compound, symmetry, case, theory, mean Pd 3d5/2 core-level binding energy from core-hole calculations [eV], range of Pd 3d5/2 core-level binding energies across sites [eV]
half-Heusler ScPdBi, F-43m, element: Pd, "r2SCAN, with a core hole", 337.40, 0.00